r2SCAN with spin–orbit coupling predicts that electrons as charge carriers in Ti3O8Se (space group P1, triclinic) has a thermopower S with 1e+18 carriers/cm³ at 300 K of -599 μV/K, a thermopower S with 1e+19 carriers/cm³ at 300 K of -402 μV/K, a thermopower S with 1e+20 carriers/cm³ at 300 K of -214 μV/K and a thermopower S with 1e+21 carriers/cm³ at 300 K of -84 μV/K.

HSE06 with spin–orbit coupling gives electrons as charge carriers in MoWSe4 (space group Cmm2, orthorhombic) a thermopower S with 1e+18 carriers/cm³ at 300 K of -531 μV/K, a thermopower S with 1e+19 carriers/cm³ at 300 K of -337 μV/K, a thermopower S with 1e+20 carriers/cm³ at 300 K of -167 μV/K and a thermopower S with 1e+21 carriers/cm³ at 300 K of -71 μV/K.

r2SCAN with spin–orbit coupling gives electrons as charge carriers in CaBa4F10 (space group I4/m, tetragonal) a thermopower S with 1e+18 carriers/cm³ at 300 K of -416 μV/K, a thermopower S with 1e+19 carriers/cm³ at 300 K of -225 μV/K, a thermopower S with 1e+20 carriers/cm³ at 300 K of -83 μV/K and a thermopower S with 1e+21 carriers/cm³ at 300 K of -38 μV/K.

r2SCAN with spin–orbit coupling gives electrons in LaAg3S3 (space group R-3) a thermopower S with 1e+18 carriers/cm³ at 300 K of -334 μV/K, a thermopower S with 1e+19 carriers/cm³ at 300 K of -152 μV/K and a thermopower S with 1e+20 carriers/cm³ at 300 K of -44 μV/K.